Simulation summary

| Compound | Symmetry | Method | Result |
|---|---|---|---|
| Mg2Pd3Pt | Cmmm | r²SCAN | ⟨V_Bader⟩(Mg) 5.4 Å³; ⟨V_Bader⟩(Pd) 20.4 Å³; ⟨V_Bader⟩(Pt) 20.5 Å³ |
| Ag2AuLa6 | P-3m1 | r²SCAN | ⟨V_Bader⟩(La) 29.0 Å³; ⟨V_Bader⟩(Ag) 33.3 Å³; ⟨V_Bader⟩(Au) 33.6 Å³ |
| Bi2CrHf6 | P-62m | r²SCAN | ⟨V_Bader⟩(Hf) 18.9 Å³; ⟨V_Bader⟩(Cr) 20.9 Å³; ⟨V_Bader⟩(Bi) 31.8 Å³ |
| Cu2Mg2Y | I4/mmm | r²SCAN | ⟨V_Bader⟩(Y) 17.6 Å³; ⟨V_Bader⟩(Mg) 7.9 Å³; ⟨V_Bader⟩(Cu) 32.0 Å³ |
| MnBr2 | R-3m | r²SCAN+U+rVV10 | ⟨V_Bader⟩(Mn) 12.2 Å³; ⟨V_Bader⟩(Br) 34.2 Å³ |
| monoclinic Te2V | - | r²SCAN+rVV10 | ⟨V_Bader⟩(V) 11.5 Å³; ⟨V_Bader⟩(Te) 33.2 Å³ |
| SrFePuO6 | P-31c | r²SCAN+U | ⟨V_Bader⟩(Sr) 17.7 Å³; ⟨V_Bader⟩(Fe) 7.8 Å³; ⟨V_Bader⟩(Pu) 13.1 Å³; ⟨V_Bader⟩(O) 15.6 Å³ |
| Bi3Fe2 | R-3c | r²SCAN | ⟨V_Bader⟩(Fe) 14.3 Å³; ⟨V_Bader⟩(Bi) 30.3 Å³ |
| SmBO3 | P-1 | r²SCAN | ⟨V_Bader⟩(Sm) 14.8 Å³; ⟨V_Bader⟩(B) 1.5 Å³; ⟨V_Bader⟩(O) 14.1 Å³ |
| Pt5SiSb | P4/mmm | r²SCAN | ⟨V_Bader⟩(Pt) 18.0 Å³; ⟨V_Bader⟩(Si) 7.1 Å³; ⟨V_Bader⟩(Sb) 15.6 Å³ |
| Cl6UY | R-3 | r²SCAN+U | ⟨V_Bader⟩(Y) 14.1 Å³; ⟨V_Bader⟩(U) 22.0 Å³; ⟨V_Bader⟩(Cl) 33.8 Å³ |
| Ag5Br5Cl2 | P-1 | r²SCAN+rVV10 | ⟨V_Bader⟩(Ag) 18.9 Å³; ⟨V_Bader⟩(Br) 29.1 Å³; ⟨V_Bader⟩(Cl) 26.6 Å³ |
| GaRh2Y2 | C2/c | r²SCAN | ⟨V_Bader⟩(Y) 15.9 Å³; ⟨V_Bader⟩(Rh) 24.4 Å³; ⟨V_Bader⟩(Ga) 19.3 Å³ |
| MnZn3Zr4 | P4/mmm | r²SCAN | ⟨V_Bader⟩(Zr) 16.9 Å³; ⟨V_Bader⟩(Mn) 20.3 Å³; ⟨V_Bader⟩(Zn) 20.0 Å³ |
| AsCaPPd2 | I4/mmm | r²SCAN | ⟨V_Bader⟩(Ca) 13.5 Å³; ⟨V_Bader⟩(Pd) 19.2 Å³; ⟨V_Bader⟩(As) 19.7 Å³; ⟨V_Bader⟩(P) 18.5 Å³ |
| Bi6GeTe10 | R-3m | r²SCAN+rVV10 | ⟨V_Bader⟩(Ge) 20.6 Å³; ⟨V_Bader⟩(Bi) 27.2 Å³; ⟨V_Bader⟩(Te) 39.3 Å³ |
| La8ScIn2 | Immm | r²SCAN | ⟨V_Bader⟩(La) 33.3 Å³; ⟨V_Bader⟩(Sc) 30.2 Å³; ⟨V_Bader⟩(In) 40.4 Å³ |
| Na6O4Ra | P42/nmc | r²SCAN | ⟨V_Bader⟩(Na) 9.6 Å³; ⟨V_Bader⟩(Ra) 34.0 Å³; ⟨V_Bader⟩(O) 23.6 Å³ |
| C2Hf3Sb2Zr | P3m1 | r²SCAN | ⟨V_Bader⟩(Hf) 13.4 Å³; ⟨V_Bader⟩(Zr) 13.8 Å³; ⟨V_Bader⟩(C) 15.0 Å³; ⟨V_Bader⟩(Sb) 28.0 Å³ |
| Ba4Cd3S10Tb2 | Cmc21 | r²SCAN+rVV10 | ⟨V_Bader⟩(Ba) 26.1 Å³; ⟨V_Bader⟩(Tb) 16.3 Å³; ⟨V_Bader⟩(Cd) 19.1 Å³; ⟨V_Bader⟩(S) 30.1 Å³ |
| EuO12P4Rb2 | I-4 | r²SCAN | ⟨V_Bader⟩(Rb) 24.9 Å³; ⟨V_Bader⟩(Eu) 18.4 Å³; ⟨V_Bader⟩(P) 3.0 Å³; ⟨V_Bader⟩(O) 16.6 Å³ |
| C2CoSc | P4/nmm | r²SCAN | ⟨V_Bader⟩(Sc) 9.3 Å³; ⟨V_Bader⟩(Co) 9.9 Å³; ⟨V_Bader⟩(C) 10.4 Å³ |
| Ag5ScSe4 | C2/m | r²SCAN | ⟨V_Bader⟩(Ag) 19.2 Å³; ⟨V_Bader⟩(Sc) 11.1 Å³; ⟨V_Bader⟩(Se) 26.3 Å³ |
| L10 PtV | - | r²SCAN | ⟨V_Bader⟩(V) 9.8 Å³; ⟨V_Bader⟩(Pt) 18.6 Å³ |